Computed values

Ti<sub>2</sub>Ni<sub>2</sub>InBi [I-42d, no. 122] by HISS -> cell volume (Z = 4) 416.2 Å³, volume per atom 17.34 Å³
NaYC2O6 [C2] by MACE-MPA-0 (machine-learned potential) -> cell volume V 250.1 Å³, number of atoms in the cell 20